BiSr2Cs2P (P4mm, #99) was studied in r2SCAN+rVV10, where its hole mass (in the ab plane) equals 0.97 m_e and its hole mass (along c) equals 6.5 m_e. Ir3MgLa5O16 (P-1, #2) was studied in r2SCAN, where its hole mass (at 15° from b) equals 4.6 m_e, its hole mass (at 13° from a) equals 6.1 m_e and its hole mass (at 3° from the normal to the ab plane) equals 40 m_e. MoTiF6 (C2/m, #12) was studied in r2SCAN+U, where its hole mass (along b) equals 8.9 m_e and its hole mass (normal to the ab plane) equals 9.2 m_e. Within r2SCAN, TcSe2O6 (P2_1/c, #14) is found to have a hole mass (at 18° from the normal to the bc plane) of 1.9 m_e, a hole mass (along b) of 3.6 m_e and a hole mass (at 18° from c) of 13 m_e.